Calculated properties

## Ta5Cr2 (C2/m)
DFT-r2SCAN results
bulk modulus: 215 GPa

## Hf6NbN8 (Fm-3m)
DFT-PBEsol results
bulk modulus: 259 GPa

## ReRuB4 (P-6m2)
DFT-r2SCAN results
bulk modulus: 334 GPa

## Zr6PtSe2 (P-62m)
DFT-r2SCAN results
bulk modulus: 131 GPa

## vacancy-ordered double perovskite Rb2PdCl6 (Fm-3m)
r²SCAN+rVV10 results
bulk modulus: 20 GPa

## cubic tungsten monocarbide
DFT-r2SCAN results
bulk modulus: 385 GPa
expt.: WC (WC type, P-6m2): bulk modulus = 384 GPa

## NaSbF6 (Fm-3m)
DFT-r2SCAN results
bulk modulus: 25 GPa

## CdCr2GeO6 (R3)
DFT-PBEsol results
bulk modulus: 204 GPa

## LaZn4Ag2 (I4/mmm)
PET-OMAD-S (machine-learned potential) results
bulk modulus: 83 GPa

## La6BiAs2S3 (C2/m)
r²SCAN+rVV10 results
bulk modulus: 74 GPa

## Ba2Ca2Bi2O (I4/mmm)
r²SCAN+rVV10 results
bulk modulus: 42 GPa

## PaBe13 (Fm-3c)
DFT-r2SCAN results
bulk modulus: 127 GPa

## rock-salt ytterbium(II) telluride
r²SCAN+D3 results
bulk modulus: 44 GPa
expt.: bulk modulus = 46 GPa (298 K)

## dibarium germanate (Pna2_1)
DFT-r2SCAN results
bulk modulus: 66 GPa

## ZrMnFeP2 (I-4m2)
DFT-r2SCAN results
bulk modulus: 213 GPa

## Hf3Sc3Ru4Ga2 (I4/mmm)
PET-OMAD-S (machine-learned potential) results
bulk modulus: 139 GPa